DFT results

brannerite-type Ti2UO6 / r2SCAN+U / electrons per atom (filled shells, U 6d) 1.3 / band centre from the valence band top (filled shells, U 6d) -5.23 eV / electrons per atom (filled shells, U 5f) 2.7 / band centre from the valence band top (filled shells, U 5f) -1.12 eV / electrons per atom (filled shells, Ti 3d) 1.9 / band centre from the valence band top (filled shells, Ti 3d) -5.24 eV
2H-NbLiSe2 / r2SCAN meta-GGA / electrons per atom (filled shells, Nb 4d) 4.2 / band centre from the valence band top (filled shells, Nb 4d) -3.11 eV / electrons per atom (filled shells, Se 4p) 4.6 / band centre from the valence band top (filled shells, Se 4p) -4.24 eV